r²SCAN+U predicts that Fe3(PO4)4 (P21/c) has a d ln M/d ln V of 0.45 and a bulk modulus of elasticity of 35.7 GPa.
DFT-r2SCAN predicts that ZrNi6Al (P4/mmm) has a d ln M/d ln V of 1.41 and a bulk modulus of elasticity of 195 GPa.